pyrochlore TaKO3 was studied in G0W0 with the Bethe-Salpeter equation (from r²SCAN), where its G0W0-BSE energy of the first direct exciton equals 5.04 eV and its computed exciton binding energy included in the optical gap equals 0.49 eV.
Within G0W0 with the Bethe-Salpeter equation (from r²SCAN), BiCl3 in P63/m is found to have a G0W0-BSE energy of the first direct exciton of 4.45 eV and a computed exciton binding energy included in the optical gap of 0.40 eV.